Calculated properties

| Compound | Space group | Functional | Result |
|---|---|---|---|
| TaRuIrPt | Pmmm | r2SCAN | states at Fermi level with spin-orbit coupling 0.36 per eV per atom; cohesive energy with spin-orbit coupling 6.94 eV/atom |
| CsPdPaSe3 | P21/m | r²SCAN+rVV10 | states at Fermi level with spin-orbit coupling 0.52 per eV per atom |